cubic Laves phase ScNi2 by r2SCAN => magnetic moment per formula unit 0.00 μB
Tm6InPb [Fm-3m, #225] by r2SCAN (remark: 4f moments left out) => magnetic moment per formula unit 3.69 μB
NiGa3O3 [P321, #150] by r2SCAN => magnetic moment per formula unit 0.00 μB
Na2BeH4 [Fddd, #70] by r2SCAN => magnetic moment per formula unit 0.00 μB
Ni9Se6S2 [Fm-3m, #225] by PBE => magnetic moment per formula unit 0.00 μB
HfVI6 [P-31m, #162] by r²SCAN+D3(BJ) (remark: not the ground state) => magnetic moment per formula unit 3.00 μB
Ca6SnO8 [P6_3/mmc, #194] by HSE06 => magnetic moment per formula unit 0.00 μB
TiCoGa5 [P4/mmm, #123] by r²SCAN+rVV10 => magnetic moment per formula unit 0.00 μB
CeNiC2 [Amm2, #38] by PBE (remark: in its own antiferromagnetic order) => magnetic moment per formula unit 0.00 μB
Na2NiMn4Cl13 [P-1, #2] by r²SCAN+U (remark: the magnetic order is undecided) => magnetic moment per formula unit 12.0 μB
Ni2Cu [P-3m1, #164] by PBEsol => magnetic moment per formula unit 0.85 μB
Fe6Co3Ni3Pt2 [Amm2, #38] by r2SCAN (remark: another spin order may be lower) => magnetic moment per formula unit 26.32 μB
columbite cobalt(II) niobate by r²SCAN+U (remark: the magnetic order is undecided) => magnetic moment per formula unit 3.00 μB
NiTcO3 [R3c, #161] by r2SCAN => magnetic moment per formula unit 0.00 μB
LiNbN2 [R-3m, #166] by SCAN => magnetic moment per formula unit 0.00 μB
Mg5CuO6 [Cmmm, #65] by PBEsol (remark: another spin order may be lower) => magnetic moment per formula unit 0.53 μB
Re3Fe [P6_3/mmc, #194] by r2SCAN => magnetic moment per formula unit 1.73 μB
iron palladium [R-3m, #166] by PW91 => magnetic moment per formula unit 3.15 μB
L10 NiPd by PBEsol+SOC (remark: doubtful: the run may have ended in a false, metastable or unconverged electronic or spin state) => magnetic moment per formula unit 0.00 μB
PtNi3 [Pmmm, #47] by LDA => magnetic moment per formula unit 2.12 μB
LaPtSi2 [Cmcm] by r2SCAN => magnetic moment per formula unit 0.00 μB
Ag18CuN6Se5O18 [P3, #143] by r2SCAN (remark: the magnetic order is undecided) => magnetic moment per formula unit 5.00 μB
CuBe3CoO5 [P6_3mc, #186] by r²SCAN+U => magnetic moment per formula unit 0.00 μB
beta-lithium hexafluorotitanate(III) by r²SCAN+U => magnetic moment per formula unit 1.0 μB
Cu3(PO4)2·H2O [C2/c, #15] by r2SCAN => magnetic moment per formula unit 0.00 μB
NaCrTe2 [P-3m1, #164] by r²SCAN+rVV10 (remark: the magnetic order is undecided) => magnetic moment per formula unit 0.00 μB
MoCl3 [P-1] by r²SCAN+rVV10 => magnetic moment per formula unit 0.00 μB
aluminium oxide [Cmc2_1, #36] by r2SCAN => magnetic moment per formula unit 0.00 μB
MgHf3N4 [I4/mmm, #139] by r2SCAN => magnetic moment per formula unit 0.00 μB
K2NiSe2O6 [R-3m, #166] by r2SCAN => magnetic moment per formula unit 0.00 μB
KSnSb [P63mc] by HSE06+D3 => magnetic moment per formula unit 0.00 μB
Zr2Ni3P3 [Pnma, #62] by r2SCAN => magnetic moment per formula unit 0.00 μB